First-principles data

LiInGeS₄ (Imma, No. 74) by r2SCAN+rVV10 → magnetic moment per formula unit 0.00 μB
NaCaAs (F-43m, No. 216) by r2SCAN+rVV10 → magnetic moment 0.00 μB per formula unit
LiSi₂N₃ (Cmc2₁, No. 36) by DFT-HSE06 → total magnetic moment per formula unit 0.00 μB
SiB₂S (I-42d, No. 122) by DFT-r2SCAN → net moment 0.00 μB per formula unit
Ba₂GeTe₂Se₂ (P2₁/m, No. 11) by r2SCAN+rVV10 → magnetic moment 0.00 μB per formula unit
CuZn₆O₇ (Imm2, No. 44) by DFT (LDA) → net moment per formula unit 0.00 μB
ZnSiSbAs (Cc, No. 9) by DFT-HSE06 → net magnetic moment 0.00 μB/formula unit
Ti₆Co₄CuAg (I4/mmm, No. 139) by PBEsol+SOC (remark: another spin order may be lower) → net moment 3.63 μB per formula unit